According to r²SCAN, ScSnO₂ (R3̄m, no. 166) has a width of the hyperbolic frequency range of 2.50 eV and an avg. Im ε_inter for λ from 800 to 2500 nm of 5.3. According to r²SCAN, HfTa6Mo2 (C2/m) has a width of the hyperbolic frequency range of 0.00 eV and an avg. Im ε_inter for λ from 800 to 2500 nm of 44. At the r²SCAN level, Mg₂IrSn₂ (C2/m, no. 12) shows a width of the hyperbolic frequency range of 0.00 eV and an avg. Im ε_inter for λ from 800 to 2500 nm of 35. At the r²SCAN level, Ca₂IrPd₃Sn₄ (P4̄m2, no. 115) shows a width of the hyperbolic frequency range of 0.00 eV and an avg. Im ε_inter for λ from 800 to 2500 nm of 38. According to r²SCAN, La₃Rh₇Ge₂ (R3̄m, no. 166) has a width of the hyperbolic frequency range of 0.00 eV and an avg. Im ε_inter for λ from 800 to 2500 nm of 51. At the r²SCAN level, ZrZn₂Al₅ (I4/mmm, no. 139) shows a width of the hyperbolic frequency range of 0.00 eV and an avg. Im ε_inter for λ from 800 to 2500 nm of 60. According to r²SCAN, CaPtGa₃ (Cmcm, no. 63) has a width of the hyperbolic frequency range of 0.00 eV and an avg. Im ε_inter for λ from 800 to 2500 nm of 38. At the r²SCAN level, ordered Ba₀.₅Ca₀.₅Pd (R3̄m, no. 166) shows a width of the hyperbolic frequency range of 0.00 eV and an avg. Im ε_inter for λ from 800 to 2500 nm of 30.